DFT results

According to PET-OMAD-S (machine-learned potential), SrCd2Br5Cl [Cm] has a unit cell volume of 571.8 Å³ and a number of formula units Z of 2.
At the PET-MAD-S 1.6 (machine-learned potential) level, rhombohedral Bi1 Br6 K1 Na2 [R3] shows a unit cell volume (hexagonal axes) of 1014 Å³ and a number of atoms in the cell of 30.